At the HSE06 hybrid DFT level, Sr₃Sn₂GeF₁₈ in Immm, orthorhombic shows a mean distance from Ge to its 6 nearest neighbours of 1.807 Å.